Simulation summary

## orthorhombic Mn2Pd8S (Immm)
r2SCAN results
Mn 3d electron count per atom (filled states): 5.4
manganese 3d band centre (filled states only, Fermi level at zero): -2.98 eV
Pd 4d electron count per atom (filled states): 9.3
palladium 4d band centre (filled states only, Fermi level at zero): -2.78 eV
S 3p electron count per atom (filled states): 4.3
sulfur 3p band centre (filled states only, Fermi level at zero): -6.14 eV

## rhombohedral Ca2MgCu3 (R-3m)
r2SCAN results
interband part of Im ε(ω) at a photon energy of 0.5 eV: 125
interband part of Im ε(ω) at a photon energy of 0.75 eV: 78
interband part of Im ε(ω) at a photon energy of 1 eV: 26
interband part of Im ε(ω) at a photon energy of 1.25 eV: 18
interband part of Im ε(ω) at a photon energy of 1.5 eV: 9.7
interband part of Im ε(ω) at a photon energy of 2 eV: 4.9

## tetragonal FeCuN (P4/nmm)
HSE06 results
magnetic moment per atom: 1.44 μB/atom

## tetragonal CaNiIrGe2 (I-4m2)
r2SCAN results
interband part of Im ε(ω) at a photon energy of 0.5 eV: 48
interband part of Im ε(ω) at a photon energy of 0.75 eV: 33
interband part of Im ε(ω) at a photon energy of 1 eV: 26
interband part of Im ε(ω) at a photon energy of 1.25 eV: 20
interband part of Im ε(ω) at a photon energy of 1.5 eV: 16
interband part of Im ε(ω) at a photon energy of 2 eV: 11